[HSE] thortveitite-type Sc2Ge2O7, under biaxial strain of -1.5% in the (100) plane: distance from Ge to its farthest first-shell neighbor = 1.748 Å, (100) out-of-plane strain = 1.460 %